When Ge substituting for Al in a sheet of MgAl2Se4 (1 in 8) is calculated with r2SCAN (remark: doubtful: the moment doesn't fit the electron count, so bands are partly filled on this k-mesh), the net spin magnetization integrated over the cell is 0.556 Bohr magnetons and the largest single-site spin moment (m_max) is 0.114 Bohr magnetons.
When V_I (q = 0) in KMnSbI₆ (space group P312) (simulation box of 27 atoms) is calculated with PBEsol, the net spin magnetization integrated over the cell is 16 Bohr magnetons and the largest single-site spin moment (m_max) is 4.454 Bohr magnetons.
When S_O (5-fold site) in LaFeO₃ (space group Pnma) (on 1 of 24 sublattice sites) is calculated with HSEsol (remark: doubtful), the net spin magnetization integrated over the cell is 32 Bohr magnetons.
We ran MGGAC on Ag_Mg in post-perovskite MgGeO₃ (on 1 of 6 sublattice sites) and found that its net spin magnetization integrated over the cell is 1.001 Bohr magnetons and its largest single-site spin moment (m_max) is 0.508 Bohr magnetons.